Calculated properties

Mn2Tl2Cl7 [C2/m, no. 12] by r²SCAN+U+rVV10 shifted to the HSE06 gap → refractive index at long wavelengths 2.68, electronic permittivity 7.18, refractive index at 589 nm 2.05, birefringence at long wavelengths 1.381, birefringence at 589 nm 0.402, onset of direct absorption at 1 per μm 0.73 eV
orthorhombic TiSm2O5 by DFT-r2SCAN → electron effective mass 2.60 electron masses
Al2Zn2Ag [R-3m, no. 166] by DFT-r2SCAN → interband ε2 (3 eV) 9.5, interband ε2 (5 eV) 2.0
Rb2Au3Sn2 [P21/c] by DFT-r2SCAN → electrons per atom (filled shells, Sn 5p) 3.1, band centre from the Fermi level (filled shells, Sn 5p) -2.63 eV
CoFe7 [P2/m, no. 10] by DFT-r2SCAN → elastic constant (C46) -37.2 GPa
Zr2TiRu3 [P4/mmm] by DFT-r2SCAN → permittivity at 633 nm (ε1) 13, permittivity at 633 nm (ε2) 29
C7H5ClN2O2 [P-1, no. 2] by r²SCAN+rVV10 → mean Bader basin volume (C) 8.6 Å³, mean Bader basin volume (H) 5.3 Å³, mean Bader basin volume (O) 16.2 Å³, mean Bader basin volume (N) 17.5 Å³, mean Bader basin volume (Cl) 28.1 Å³
tetragonal LaC2 [I4/mmm] by r²SCAN, harmonic → lowest optical phonon at Γ (negative if imaginary) by r2SCAN 282 cm⁻¹, highest phonon at Γ without the LO shift by r2SCAN 1690 cm⁻¹, lowest phonon among the waves that double the cell (negative if imaginary) by r2SCAN 84 cm⁻¹, most imaginary phonon (negative, or 0 if there is none) by r2SCAN 0 cm⁻¹, top of the phonon spectrum by r2SCAN 1690 cm⁻¹, mean phonon frequency by r2SCAN 396 cm⁻¹